| Formula | Functional | Magnetic moment per atom [μB/atom] |
|---|---|---|
| matlockite-type barium hydride chloride | hybrid DFT (HSE06) | 0.00 |